Simulation summary

1. tetragonal Ni5GaS in #123: r2SCAN formation energy relative to the convex hull 16 meV per atom, atomization energy per atom 4.45 eV per atom, N(E_F) 0.55 per eV per atom, band value of the electronic specific heat coefficient 9.17 mJ/(mol K²), mass density 8.29 g/cc
2. monoclinic Pd8As2S in #12: r2SCAN formation energy relative to the convex hull 72 meV per atom, atomization energy per atom 4.06 eV per atom, N(E_F) 0.50 per eV per atom, band value of the electronic specific heat coefficient 12.9 mJ/(mol K²), mass density 10.18 g/cc
3. tetragonal Y3Pt2Zn in #123: r2SCAN formation energy relative to the convex hull 47 meV per atom, atomization energy per atom 5.19 eV per atom, N(E_F) 0.54 per eV per atom, band value of the electronic specific heat coefficient 7.62 mJ/(mol K²), mass density 9.29 g/cc, heat of formation with spin-orbit effects included -0.972 eV per atom
4. orthorhombic Ba4AgO in #63: r2SCAN formation energy relative to the convex hull 32 meV per atom, atomization energy per atom 3.30 eV per atom, N(E_F) 0.72 per eV per atom, band value of the electronic specific heat coefficient 10.20 mJ/(mol K²), mass density 4.14 g/cc
5. orthorhombic Cu9Ta16O48 in #69: r2SCAN+U formation energy relative to the convex hull 5 meV per atom, N(E_F) 0.18 per eV per atom, band value of the electronic specific heat coefficient 30.7 mJ/(mol K²), mass density 8.22 g/cc, heat of formation with spin-orbit effects included -2.629 eV per atom
6. tetragonal Sr2Pd3Al4Si in #115: r2SCAN formation energy relative to the convex hull 93 meV per atom, atomization energy per atom 4.15 eV per atom, N(E_F) 0.51 per eV per atom, band value of the electronic specific heat coefficient 12.0 mJ/(mol K²), mass density 5.24 g/cc
7. monoclinic MnBr4 in #13: r2SCAN+U+rVV10 formation energy relative to the convex hull 164 meV per atom, N(E_F) 0.19 per eV per atom, band value of the electronic specific heat coefficient 2.25 mJ/(mol K²), mass density 4.56 g/cc
8. tetragonal CeZn2Al2 in #139: r2SCAN formation energy relative to the convex hull 0.0 meV per atom, atomization energy per atom 3.29 eV per atom, N(E_F) 0.34 per eV per atom, band value of the electronic specific heat coefficient 4.05 mJ/(mol K²), mass density 5.62 g/cc
9. Ru2HfIn in Fm-3m: r2SCAN formation energy relative to the convex hull 42 meV per atom, atomization energy per atom 5.83 eV per atom, N(E_F) 0.95 per eV per atom, band value of the electronic specific heat coefficient 8.96 mJ/(mol K²), mass density 12.42 g/cc, heat of formation with spin-orbit effects included -0.494 eV per atom
10. tetragonal La2InGa4Al3 in #115: r2SCAN formation energy relative to the convex hull 64 meV per atom, atomization energy per atom 3.72 eV per atom, N(E_F) 0.37 per eV per atom, band value of the electronic specific heat coefficient 8.7 mJ/(mol K²), mass density 5.81 g/cc
11. tetragonal Ca3MgAg2 in #123: r2SCAN formation energy relative to the convex hull 48 meV per atom, atomization energy per atom 2.49 eV per atom, N(E_F) 0.80 per eV per atom, band value of the electronic specific heat coefficient 11.34 mJ/(mol K²), mass density 3.68 g/cc
12. orthorhombic ordered W0.5Mo0.5Pt in #25: r2SCAN formation energy relative to the convex hull 6 meV per atom, atomization energy per atom 6.54 eV per atom, N(E_F) 0.65 per eV per atom, band value of the electronic specific heat coefficient 3.06 mJ/(mol K²), mass density 18.31 g/cc, heat of formation with spin-orbit effects included -0.287 eV per atom